Simulation summary

r2SCAN meta-GGA run on kusachiite (bismuth cuprate) finished: root mean square atomic displacement (Bi, ∥ c, 298 K) = 0.093 Å, u_rms,⊥c(Bi, 298 K) = 0.087 Å, root mean square atomic displacement (Cu, ∥ c, 298 K) = 0.092 Å, u_rms,⊥c(Cu, 298 K) = 0.081 Å, root mean square atomic displacement (O, ∥ c, 298 K) = 0.107 Å, u_rms,⊥c(O, 298 K) = 0.093 Å
r2SCAN meta-GGA run on cubic HfZrFeCo [No. 216] finished: plasma energy ħω_p = 4.65 eV, Fermi-surface rms average of vF = 5.33 ×10⁵ m/s, bulk resistivity × electron mean free path = 12.6 ×10⁻¹⁶ Ω m², charge-current spin polarization Pj = 46 %
DFT (PBEsol) run on PtPdAl2 [Fm-3m] finished: elastic stiffness c44 = 90.06 GPa, ħω_p (directional average) = 7.899 eV, bulk resistivity × MFP, directional mean = 8.259 10⁻¹⁶ Ω m², Hill-averaged Poisson ratio = 0.377, vL (polycrystal) = 4.947 km/s, isotropic aggregate VS = 2.200 km/s
r2SCAN meta-GGA run on orthorhombic MoNiGe [No. 62] finished: germanium 4p occupation number per atom = 3.0, centroid of the occupied Ge 4p PDOS (EF = 0) = -4.50 eV
r2SCAN meta-GGA run on tetragonal LiAcNH [No. 129] finished: H quadrupolar coupling magnitude = 0.0062 MHz, highest NQR transition frequency for H = 0.0046 MHz
r2SCAN with HSE06 band edges run on orthorhombic strontium zirconium oxide [No. 62], missing O atom, site 4c at 0.48 0.25 0.57, in the growth that favours it most (remark: further charges may be stable) finished: formation energy with the Fermi level at midgap = -1.69 eV
r2SCAN meta-GGA run on tetragonal Y2TiPt3Ge4 [No. 115] finished: atomic volume = 18.6 Å³/atom
r2SCAN meta-GGA run on cubic HfPdZnAl [No. 216] finished: mean imaginary part of the interband dielectric function from 800 to 2500 nm = 13